First-principles data

At the DFT (r2SCAN) level, Y2SiTe (I41/amd, tetragonal) (remark: doubtful) shows an electron-phonon resistivity at 300 K of 46 uOhm cm.
At the DFT (r2SCAN) level, Ti3TaC4 (Pm-3m, cubic) shows an electron-phonon resistivity at 300 K of 14 uOhm cm.
At the DFT (r2SCAN) level, MgZr3N (Pm-3m, cubic) shows an electron-phonon resistivity at 300 K of 33 uOhm cm.
According to DFT (r2SCAN), Rh5Ga6 (Immm) has an electron-phonon resistivity at 300 K of 18 uOhm cm.
At the DFT (r2SCAN) level, SrAgCuZn (R3m) shows an electron-phonon resistivity at 300 K of 12 uOhm cm.
At the DFT (r2SCAN) level, NbVB4 (Pmma, orthorhombic) (SL with (m, n) = (2, 2)) shows an electron-phonon resistivity at 300 K of 16 uOhm cm.
At the DFT (r2SCAN) level, ScPdZn (Cmcm, orthorhombic) shows an electron-phonon resistivity at 300 K of 18 uOhm cm.
At the PBEsol with spin–orbit coupling level, YPt4Au (F-43m, cubic) shows an electron-phonon resistivity at 300 K of 49 uOhm cm.
According to DFT (r2SCAN), Sc2CoNiAl (Imm2, orthorhombic) has an electron-phonon resistivity at 300 K of 25 uOhm cm.
According to DFT (r2SCAN), ZnZr (P4/nmm, tetragonal) has an electron-phonon resistivity at 300 K of 31 uOhm cm.
Measurements on Ag2F (P-3m1) find a resistivity of 90.9 μΩ cm (in the basal plane, 295 K, conductivity, along metallic layers). According to DFT (r2SCAN), silver subfluoride (Ag2F) (P-3m1, trigonal) has an electron-phonon resistivity at 300 K of 15 uOhm cm.
According to DFT (r2SCAN), ScO (Pmmn, orthorhombic) has an electron-phonon resistivity at 300 K of 41 uOhm cm.